Ba2InO3Br (space group P4/nmm, no. 129) was studied in r²SCAN, where its lattice constant a equals 4.265 Å, its lattice constant c equals 15.57 Å, its density equals 6.064 g/cm³ and its mean distance to the nearest neighbour equals 2.438 Å.

CaYNi2 (space group R3m, no. 160) was studied in r2SCAN+rVV10, where its states at the Fermi level per eV per atom of its element (Ca 3d) equals 0.34, its states at the Fermi level per eV per atom of its element (Y 4d) equals 0.60 and its states at the Fermi level per eV per atom of its element (Ni 3d) equals 0.39.

Within r2SCAN+rVV10, vanadium ditelluride (space group R3m, no. 160) is found to have a calculated layer band gap of 0.35 eV, a calculated layer least direct gap within one spin of 0.48 eV and a calculated layer band gap with spin-orbit coupling of 0.21 eV.

Within r²SCAN, Y4NiCu3 (space group Pm, no. 6) is found to have a bulk modulus of 75 GPa.

Within r²SCAN, Pd5Ag (space group Cmmm, no. 65) is found to have a permittivity at 633 nm (ε1) of -13 and a permittivity at 633 nm (ε2) of 18.

Ti2Rh (space group I4/mmm, no. 139) (at 600 K) was studied in r²SCAN, where its median free path (heat carriers) equals 15 nm, its median speed (heat carriers) equals 2.6 km/s and its median lifetime (heat carriers) equals 5.7 ps.

Within r2SCAN+rVV10, Sr2Pt4Bi3Sb (space group P-4m2) is found to have a mean Bader basin volume (Sr) of 20.0 Å³, a mean Bader basin volume (Pt) of 26.8 Å³, a mean Bader basin volume (Bi) of 25.2 Å³ and a mean Bader basin volume (Sb) of 25.1 Å³.

Within RPA@r2SCAN, Ir3P2 (space group P-4m2) is found to have a formation energy of -0.3 eV/atom.

K2HgAcF8 (space group P-1, no. 2) was studied in r2SCAN shifted to the HSE06 gap, where its calculated onset above band gap equals 0.21 eV, its onset of direct absorption at 10 per μm equals 3.33 eV, its direct absorption at 589 nm equals 0.00 per μm and its efficiency of an ideal solar cell 0.5 μm thick by direct absorption equals 12.3 %.

Within r²SCAN, cubic aluminum fluoride is found to have a powder d of 0.00 pm/V and a largest d with pump and harmonic polarised alike of 0.00 pm/V.

Ag2Al2TeSe3 (space group C2) was studied in r2SCAN+rVV10 and r2SCAN, where its strongest Raman line equals 170 cm-1, its strongest Raman line percent of area equals 46, its strongest Raman line efficiency equals 1200 ×10⁻⁹ per cm per sr, its total Raman efficiency equals 2500 ×10⁻⁹ per cm per sr and its mean electronic permittivity equals 6.52.

Within r2SCAN+rVV10, the Ca(OH)2(0001)/1L InSe interface (remark: an idealized interface; this method failed its lab check) is found to have an inverse interface capacitance with relaxed ions of 8.8 m²/F and an added equivalent oxide thickness with relaxed ions of 3.0 Å.

KNaTiWN4 (space group I-4, no. 82) was studied in MACE-MPA-0 (machine-learned potential), where its elastic constant C44 equals 23.02 GPa, its highest zone-centre vibration of the computed cell equals 970.0 cm⁻¹, its energy of mixing from K2TiWN4 and Na2TiWN4 in the I-4 structure equals 21.62 meV/atom, its Poisson's ratio (Hill average) equals 0.275, its longitudinal speed of sound in a polycrystal equals 4.044 km/s and its transverse speed of sound in a polycrystal equals 2.254 km/s.

Within r²SCAN, Nb4N2SnS (space group P-6m2, no. 187) (on the lattice of Nb4B2SnS) is found to have a mean distance to the nearest neighbour of 2.361 Å and a mean distance from the N site to its 6 nearest neighbours of 2.192 Å.

Within r2SCAN with hybrid band edges, the GaN–amorphous Sc0.6Ti0.4O1.7 interface (remark: a learned potential made the glass) is found to have a hole barrier of 0.892 eV.

P-type conduction in half-Heusler NbIrGe was studied in HSE06+SOC, where its highest power factor over relaxation time (with a coefficient of at least 100 microvolt per K, 300 K) equals 32 ×10¹⁰ W/(m K² s).